DFT results

Ca5Pd6Sn in Immm was studied in r2SCAN, where its interband ε2 (3 eV) equals 5.9 and its interband ε2 (5 eV) equals 4.8.
MgC2 in P-6m2 was studied in TASK, where its theoretical band gap equals 0.72 eV.
Within r2SCAN, Sr2GeAsN in P21/m is found to have an elastic constant (C46) of 5.7 GPa.
CuMg14ZnO16 in Pmmm was studied in r2SCAN, where its electron density of states mass equals 7.3 m_e, its effective density of conduction states at 300 K equals 5e+20 per cm³, its distance to the next conduction band of its spin equals 2.58 eV, its hole mass equals 4.8 m_e, its hole density of states mass equals 5.3 m_e and its effective density of valence states at 300 K equals 3.1e+20 per cm³.
NaCe2Se4 in I-42d was studied in HSE06, where its sizes of the largest moments within atomic spheres (Ce) equals 0.89 μB and its sizes of the largest moments within atomic spheres (Se) equals 0.12 μB.
The V_O-V_Ge complex in quartz-type GeO2 was studied in r2SCAN (remark: v_Ge–v_O can rearrange into a lower defect), where its metastable transition level above valence band (-1/-2) equals 2.72 eV.
a-Se0.75Ge0.2Ga0.05 was studied in r2SCAN+rVV10 (remark: a learned potential made the glass), where its density equals 4.22 g/cm³.
The (210) surface of NbMnP in Pnma (top layer P, then Nb) was studied in r2SCAN, where its work function equals 4.29 eV.
Within r2SCAN with spin–orbit coupling, NaNbO2 in P63/mmc is found to have a undoped conductivity over relaxation time (a, 900 K) of 0.00032 ×10¹⁸ per Ω m s.
Within r2SCAN+rVV10 and r2SCAN, ordered AlSb0.75As0.25 in P-43m is found to have a largest longitudinal e of 0.10 C/m², a largest longitudinal d of 1.2 pC/N, a largest shear d of 2.0 pC/N, a size of hydrostatic d of 0.0 pC/N, a largest longitudinal g of 11.6 mV m/N and a largest thickness coupling k2 of 0.1 %.
NiAs-type ScTe (+3% axial strain in the [11-20] direction) was studied in LDA, where its lowest optical phonon at the zone centre (negative if imaginary) equals 123.7 cm⁻¹.
Within PBE0, the V_O-V_Hf complex in hafnon (HfSiO4) is found to have a binding energy (positive if they attract) (v_Hf(-2) + v_O(+2) → v_Hf–v_O(0)) of 2.95 eV.